GaAlS2Se (Cm, monoclinic) by SG4 => unit cell volume (10 atoms) 222.8 Å³
dhcp copper by PET-OMAD-S (machine-learned potential) => unit cell volume (4 atoms) 45.31 Å³, volume per atom 11.33 Å³
MgZnS2 (Pnma, orthorhombic) by GGA-PBEsol => unit cell volume 314.6 Å³, number of formula units Z 4
Rb3K3Ag2O2 (Pmmm, orthorhombic) by PBE+D4 => unit cell volume 332.3 Å³, number of formula units Z 1, volume per atom 33.23 Å³
CsTlK2I4 (P2/m, monoclinic) by GGA-PBEsol => unit cell volume 364.3 Å³, number of atoms in the cell 8
Sr3RuSe6 (R-3c) by GGA-PBEsol => unit cell volume (hexagonal axes) 1459 Å³, number of atoms in the cell 60, volume per atom 24.32 Å³
MoPd3 (R-3m, rhombohedral) by r2SCAN+rVV10 => unit cell volume (hexagonal axes) 177.8 Å³, number of atoms in the cell 12
Ta6FeSb2 (P-62m) by GGA-PBEsol => unit cell volume (9 atoms) 158.5 Å³, volume per atom 17.61 Å³
Zr5IrGa2 (I4/mmm, tetragonal) by r2SCAN+SOC => unit cell volume 306.7 Å³, number of formula units Z 2
Zn2SO (P-4m2, tetragonal) by r²SCAN => unit cell volume (Z = 1) 61.28 Å³
ZnCd2 (I4/mcm, tetragonal) by GGA-PBE => unit cell volume 245.0 Å³, number of formula units Z 4
ordered Hf0.5Zr0.5Ag (Cmm2, orthorhombic) by PET-OMat-S (machine-learned potential) => unit cell volume 159.6 Å³, number of atoms in the cell 8
TlLu(SO4)2 (P-3, trigonal) by r2SCAN+rVV10 => unit cell volume 181.0 Å³, number of atoms in the cell 12
NaLiMnO2 (P3m1, trigonal) by r²SCAN => unit cell volume 55.70 Å³, number of formula units Z 1
ordered KNaSe0.5Te0.5 (P4mm, tetragonal) by GGA-PBEsol => unit cell volume 186.5 Å³, number of atoms in the cell 6, volume per atom 31.08 Å³
MgSc2HfSe6 (R3, rhombohedral) by r²SCAN => unit cell volume (hexagonal axes, Z = 3) 723.3 Å³, volume per atom 24.11 Å³
Cr6ReO12 (R-3) by PBE+U => unit cell volume (hexagonal axes, 57 atoms) 602.5 Å³, volume per atom 10.57 Å³
α-sodium metaaluminate (R-3m, rhombohedral) by WC => unit cell volume (hexagonal axes) 113.8 Å³, number of atoms in the cell 12
CsSH (I4/m) by r2SCANh => unit cell volume 629.5 Å³, number of atoms in the cell 24, volume per atom 26.23 Å³
La3As2Te (P-3m1, trigonal) by r²SCAN => unit cell volume 187.3 Å³, number of atoms in the cell 6, volume per atom 31.21 Å³
ScY2AlGaN5 (Cm, monoclinic) by GGA-PBEsol => unit cell volume 275.5 Å³, number of formula units Z 2
calcium hexafluorozirconate (C2/m, monoclinic) by PET-MAD-S 1.6 (machine-learned potential) => unit cell volume (Z = 2) 310.8 Å³
Mn2FeNi (P4/mmm, tetragonal) by MACE-MPA-0 (machine-learned potential) => unit cell volume (4 atoms) 48.31 Å³, volume per atom 12.08 Å³
Ru12Al2In (I4/m, tetragonal) by r²SCAN => unit cell volume (30 atoms) 422.9 Å³